Simulation summary

## palladium zinc antimonide (Pd3ZnSb8) in R-3, rhombohedral
r2SCAN results
plasma frequency: 3.84 eV
rms Fermi velocity: 5.34 ×10⁵ m/s
resistivity times mean free path: 18.8 ×10⁻¹⁶ Ω m²
lowest plasma frequency: 3.78 eV
highest plasma frequency: 3.95 eV
resistivity times mean free path along best axis: 18.5 ×10⁻¹⁶ Ω m²